Simulation summary

r2SCAN+rVV10 run on CaSnF6(01-12) (R-3) on a CuGaS2(101) (I-42d) substrate finished: work of separation (WoS) = 0.492 J/m^2, smallest cross-interface atomic separation = 2.01 angstrom, interface dipole Δ = -1.43 eV
r2SCAN+rVV10 run on Ta4AlC3(0001) (P6_3/mmc) on a Ni3Sn4(100) (C2/m) substrate finished: work of separation (WoS) = 3.37 J/m^2, smallest cross-interface atomic separation = 2.42 angstrom, V_CPD = 0.48 eV